{"compound": "zircon-type LuVO4", "space_group": "I41/amd", "system": "+2.4% uniaxial strain along [001], other dimensions held", "method": "DFT (PBEsol)", "static dielectric constant": 13.9}
{"compound": "orthorhombic Cl3CsPb", "space_group": "Pnma", "experimental value": "Cl3CsPb (phase not stated): static permittivity = 14.37 (300 K, at 0.1-1 MHz)", "method": "r2SCAN and r2SCAN+rVV10", "static dielectric constant": 15.5}